* Eu11Cd6Sb12 [C2/m], 151Eu Mössbauer spectrum: r²SCAN+rVV10 mean isomer shift against EuF3 -10.9 mm/s